Calculated properties

| crystal | symmetry | case | experiment | functional | result |
|---|---|---|---|---|---|
| hcp elemental silver | P63/mmc | biaxially strained by -2% in the (11-20) plane | - | HSEsol | lowest optical phonon at the zone centre (negative if imaginary) 77.26 cm⁻¹ |
| chalcopyrite silver indium telluride | - | P = 2 GPa | - | GGA-PBEsol | lowest optical phonon at the zone centre (negative if imaginary) 22.87 cm⁻¹ |
| Sr2Zn2BiSbF2 | P4mm | - | - | HSE | lowest optical phonon at the zone centre (negative if imaginary) 41.10 cm⁻¹ |
| post-perovskite magnesium metagermanate | Cmcm | biaxially strained by -1% in the (010) plane | unstrained MgGeO3 (phase not stated): refractive index = 1.759 (at 589 nm, greatest principal value) | GGA-PBEsol | lowest optical phonon at the zone centre (negative if imaginary) 121.6 cm⁻¹; mean electronic relative permittivity 3.970; long-wavelength refractive index (mean over directions) 1.992 |
| Al2ZrO5 | Cmcm | - | - | rigid-ion Morse (force field) | lowest optical phonon at the zone centre (negative if imaginary) 105.1 cm⁻¹ |
| zinc aluminate spinel | Fd-3m | (110) plane strained biaxially by -3%, remaining dimensions unchanged | unstrained ZnAl2O4 (gahnite, Fd-3m): refractive index = 1.8 (at 589 nm) | r²SCAN | lowest optical phonon at the zone centre (negative if imaginary) 201.3 cm⁻¹; mean electronic relative permittivity 3.175; long-wavelength refractive index (mean over directions) 1.782 |
| TiNb5 | C2/m | - | - | HSE | lowest optical phonon at the zone centre (negative if imaginary) 109.2 cm⁻¹ |
| arsenic(III) sulfide | Pmn21 | - | - | rVV10 | lowest optical phonon at the zone centre (negative if imaginary) 40.06 cm⁻¹ |